Computed values

When CdI2-type CaI2 (P-3m1) is calculated with DFT-LDA, the cell volume V is 112.3 Å³, the number of formula units Z is 1 and the volume per atom is 37.42 Å³.
We ran r2SCAN+rVV10 on r-BN (R3m) and found that its cell volume (hexagonal axes, Z = 3) is 52.49 Å³.
When hcp hafnium is calculated with GGA-PBEsol, the unit-cell volume (2 atoms) is 43.20 Å³.
When orthorhombic TiWO5 (Pmn21, no. 31) is calculated with GGA-PBEsol, the unit-cell volume (14 atoms) is 182.9 Å³ and the volume per atom is 13.07 Å³.